Q: What does HSE06 give for CdHg$_{3}$Mg$_{4}$S$_{2}$Se$_{6}$ [Cm]?
A: The ΔE$_{mix}$ vs. P3m1 Cd$_{2}$Mg$_{2}$SSe$_{3}$ and P3m1 Hg$_{2}$Mg$_{2}$SSe$_{3}$ is -3.026 meV/atom.